Simulation summary

crystal; space group; case; method; lattice component of thermal conductivity (κ_l) [W/m·K]; phonon thermal conductivity of the isotopically pure crystal [W/m·K]; κ_ph with boundary scattering for 100 nm grains [W/m·K]; thermal diffusivity of the lattice [mm²/s]; isochoric heat capacity Cv [MJ/(m³ K)]; mode-heat-capacity-weighted average anharmonic linewidth as a percentage of frequency
K2SnO3 (potassium metastannate); Pnma; at 300 K; r²SCAN; 1.5; 1.5; 1.3; 0.73; 2.00; 5.9
Sr3Ni2O5; Immm; at 300 K; r2SCAN+U; 7.0; 7.1; 4.8; 2.8; 2.56; 2.4